DFT results

crystal  symmetry  theory  result
trigonal Ag2S2Sr  P-3m1, no. 164  r²SCAN  wavenumber of the most intense Raman band in the region above 50 cm⁻¹ 64 cm⁻¹; scattering efficiency S of the strongest band at Raman shifts above 50 cm⁻¹ 1189.7 10⁻⁹ per cm and steradian; differential Raman cross-section per unit volume summed over all non-LO lines above 50 cm⁻¹ 2555.8 10⁻⁹ per cm and steradian; integrated intensity of the strongest Raman mode normalized to the total spectral area 47 %; maximum zone-center phonon frequency without the nonanalytic correction 258 cm⁻¹
tetragonal MgNaO4RbTi  I-4, no. 82  PBEsol  wavenumber of the most intense Raman band in the region above 50 cm⁻¹ 759 cm⁻¹; scattering efficiency S of the strongest band at Raman shifts above 50 cm⁻¹ 83.6 10⁻⁹ per cm and steradian; differential Raman cross-section per unit volume summed over all non-LO lines above 50 cm⁻¹ 216.4 10⁻⁹ per cm and steradian; contribution of the strongest Raman mode to the total peak area above 50 cm⁻¹ (without longitudinal optical modes) 39 %; maximum zone-center phonon frequency without the nonanalytic correction 759 cm⁻¹